First-principles data

Compound; Symmetry; Case; Functional; Result
Ag3LiO6Ru2; C2/m, no. 12; -; r²SCAN; "rms vibrational amplitude of lithium along a single axis at T = 0 K 0.088 Å; rms vibrational amplitude of silver along a single axis at T = 0 K 0.040 Å; rms vibrational amplitude of ruthenium along a single axis at T = 0 K 0.032 Å; rms vibrational amplitude of oxygen along a single axis at T = 0 K 0.054 Å"
Ca4GePt3; Pmm2, no. 25; -; r²SCAN; "CIELAB lightness 74; CIE 1976 a* coordinate 1; yellowness (b*) -1; metric chroma C*_ab 2"
Zn4SeS3; R3m; Li on Zn's site, site 3a at 0 0 0.75, in the growth that favours it most; r2SCAN with HSE06 band edges; defect formation enthalpy with the Fermi energy at midgap -0.24 eV
CeNi2Al5; Immm; -; r²SCAN; K_0 101 GPa
MgCd2ZnO4; Imma; -; r²SCAN; ΔH_f -1.70 eV per atom
BeMg3STe3; R3m, no. 160; -; TM; atomic volume 27.3 Å³/atom
Cl2HK3; P-3m1, no. 164; on the lattice of Rb3HCl2; PBEsol; "lowest optical phonon frequency at Γ (imaginary shown as negative) 47.12 cm^-1; relative permittivity ε_r (electronic contribution, averaged over directions) 2.402; static refractive index n(0) averaged over directions 1.550; double refraction (n_e − n_o) -0.006"
F7HfKPd; Pnna, no. 52; -; r²SCAN; "elastic stiffness C44 14.6 GPa; elastic stiffness C55 38.1 GPa; elastic stiffness C66 11.2 GPa"
CoFeNb10; I4/mmm, no. 139; -; PBEsol; "near-Fermi-level density of states (DOS, window half-width ≈ 0.4 eV) 1.056 states/eV per atom; near-E_F spin polarization 1.71 %; highest Gamma-point phonon wavenumber of the calculated cell 243.7 cm^-1; maximum spin magnetic moment on a single atom 0.692 μ_B; E_mix (ref. Nb5Fe and Nb5Co, both P4/mmm) 3.434 meV atom⁻¹"
arsenopyrite-type RuSbTe; P21/c; -; r²SCAN; ΔH_f -0.38 eV per atom
AgCuO8Se2; P-1, no. 2; -; HSE06; "maximum absolute local magnetic moment on Cu (atomic-sphere integration) 0.79 μ_B; maximum absolute local magnetic moment on Ag (atomic-sphere integration) 0.56 μ_B"
PbSnTe2; R-3m; -; strained cells' stresses (r2SCAN+rVV10); longitudinal modulus M passed to AMSET 85 GPa
InNa3Pu3Se8; R-3m, no. 166; -; r2SCAN+rVV10; "In quadrupolar coupling magnitude 12.7 MHz; highest In NQR frequency 2.11 MHz"
ordered ZnTe0.125Se0.875; F-43m, no. 216; (110) facet, outermost layer Zn4TeSe3, subsurface Zn4Se4, from the bulk band edges; HSE06; surface electron affinity χ 3.98 eV
F12Mg3MnTl4; Im-3m, no. 229; -; r2SCAN+U; "Mg–F nearest-neighbor distance 1.99 Å; Mn–F nearest-neighbor distance 2.13 Å; Tl–F nearest-neighbor distance 2.91 Å"
berndtite (stannic sulfide); P-3m1, no. 164; -; HSE06+BSE; E_b (lowest direct exciton) 0.434 eV